formula, space group, functional, states at Fermi level with spin-orbit coupling [per eV per atom]
ZrRu4Sn3, I4/mmm, r2SCAN, 0.22